Calculated properties

Formula; Space group; System; Functional; Remark; Share of antisites at 1000 K by a learned potential's cluster expansion, scaled to DFT [%]
Sc3Mg7N2; R-3m; pair: Mg Sc; PET-MAD scaled to r²SCAN, in a cluster expansion on structures that the potential relaxed and DFT didn't; from a poor fit; 0.7